Crystal	Space group	Functional	Remark	Result
FeLu₂KO₆	#148	CHGNet 0.3.0+D3(BJ) (machine-learned potential)	-	single-crystal elastic constant C44 26.36 GPa; Poisson's ratio from the Hill-averaged bulk and shear moduli 0.312; polycrystalline longitudinal sound velocity 4.324 km/s; vt (polycrystal) 2.261 km/s; Debye temperature derived from elastic moduli 314.1 K
Cd₃MgS₂Se₂	#160	SevenNet-l3i5 (machine-learned potential)	-	single-crystal elastic constant C44 13.95 GPa; Poisson's ratio from the Hill-averaged bulk and shear moduli 0.350; polycrystalline longitudinal sound velocity 3.945 km/s; vt (polycrystal) 1.895 km/s; Debye temperature derived from elastic moduli 210.8 K
SnGeSc₄S₈	#160	PET-MAD-S 1.6 (machine-learned potential)	-	single-crystal elastic constant C44 11.16 GPa; Poisson's ratio from the Hill-averaged bulk and shear moduli 0.366; polycrystalline longitudinal sound velocity 5.199 km/s; vt (polycrystal) 2.393 km/s; Debye temperature derived from elastic moduli 281.3 K
TiIrZn2	F-43m	PBEsol	-	single-crystal elastic constant C44 86.64 GPa; direction-averaged ωp 4.145 eV; orientation-averaged ρλ product 10.19 10⁻¹⁶ Ω m²; Poisson's ratio from the Hill-averaged bulk and shear moduli 0.412
SrNiAlGe2	I4mm	MACE-MPA-0 (machine-learned potential)	-	single-crystal elastic constant C44 40.79 GPa; Poisson's ratio from the Hill-averaged bulk and shear moduli 0.278; polycrystalline longitudinal sound velocity 4.697 km/s; vt (polycrystal) 2.603 km/s; Debye temperature derived from elastic moduli 320.3 K
CoRh4Ni2Cu	P4mm	r2SCAN	doubtful	single-crystal elastic constant C44 134.2 GPa; Poisson's ratio from the Hill-averaged bulk and shear moduli 0.318; polycrystalline longitudinal sound velocity 5.618 km/s; vt (polycrystal) 2.902 km/s; Debye temperature derived from elastic moduli 415.7 K
V₂Mo₃HfN₆	#156	MACE-MPA-0 (machine-learned potential)	-	single-crystal elastic constant C44 146.6 GPa; Poisson's ratio from the Hill-averaged bulk and shear moduli 0.303; polycrystalline longitudinal sound velocity 7.707 km/s; vt (polycrystal) 4.093 km/s; Debye temperature derived from elastic moduli 631.1 K
GaB₂P₂Sb	#156	PBEsol	-	single-crystal elastic constant C44 72.84 GPa; Poisson's ratio from the Hill-averaged bulk and shear moduli 0.206; estimated Vickers hardness (empirical correlation) 11.96 GPa; polycrystalline longitudinal sound velocity 6.791 km/s; vt (polycrystal) 4.133 km/s; Debye temperature derived from elastic moduli 534.8 K
Cd₂GaZr	#139	PET-OMAD-S (machine-learned potential)	-	single-crystal elastic constant C44 22.84 GPa; Poisson's ratio from the Hill-averaged bulk and shear moduli 0.405
Al₂CoRh	#225	PBEsol	-	single-crystal elastic constant C44 127.3 GPa; Poisson's ratio from the Hill-averaged bulk and shear moduli 0.285; polycrystalline longitudinal sound velocity 6.784 km/s; vt (polycrystal) 3.718 km/s; Debye temperature derived from elastic moduli 535.1 K
Zr4InSiN2	P-6m2	PET-OMat-S (machine-learned potential)	-	single-crystal elastic constant C44 86.17 GPa; Poisson's ratio from the Hill-averaged bulk and shear moduli 0.283; polycrystalline longitudinal sound velocity 5.848 km/s; vt (polycrystal) 3.218 km/s; Debye temperature derived from elastic moduli 418.1 K
Mn₈C	#225	PBEsol	doubtful	single-crystal elastic constant C44 167.9 GPa; maximum site-projected spin moment 1.975 μ_B; Poisson's ratio from the Hill-averaged bulk and shear moduli 0.274; polycrystalline longitudinal sound velocity 6.637 km/s; vt (polycrystal) 3.705 km/s; Debye temperature derived from elastic moduli 566.9 K
InPtMg	#216	LDA	-	single-crystal elastic constant C44 24.22 GPa; Poisson's ratio from the Hill-averaged bulk and shear moduli 0.385; polycrystalline longitudinal sound velocity 3.836 km/s; vt (polycrystal) 1.660 km/s; Debye temperature derived from elastic moduli 204.8 K
W₂Nb₂CN₃	#156	PET-OMat-S (machine-learned potential)	-	single-crystal elastic constant C44 186.9 GPa; Poisson's ratio from the Hill-averaged bulk and shear moduli 0.245
BaPdGa3	I4mm	MACE-MPA-0 (machine-learned potential)	-	single-crystal elastic constant C44 29.38 GPa; Poisson's ratio from the Hill-averaged bulk and shear moduli 0.291; polycrystalline longitudinal sound velocity 3.459 km/s; vt (polycrystal) 1.878 km/s; Debye temperature derived from elastic moduli 220.4 K
Cd7BeSeTe7	R3m	SevenNet-0 (machine-learned potential)	-	single-crystal elastic constant C44 9.09 GPa; Poisson's ratio from the Hill-averaged bulk and shear moduli 0.377; polycrystalline longitudinal sound velocity 2.964 km/s; vt (polycrystal) 1.316 km/s; Debye temperature derived from elastic moduli 137.0 K